First-principles data

Within DFT-LDA, Sc₂ZrIn [#123] (compare: mixture) is found to have a computed band gap in LDA of 0.00 eV.

Within DFT-LDA, cesium strontium bromide [#62] (compare: mixture) is found to have a computed band gap in LDA of 4.50 eV.

TbMgNiH₄ [#198] (compare: mixture) was studied in DFT-LDA (remark: 4f levels left out), where its computed band gap in LDA equals 0.00 eV.